Formula, Space group, Method, Cell volume per atom [Å^3/atom]
TaFe2B2, P21/m, r²SCAN, 9.9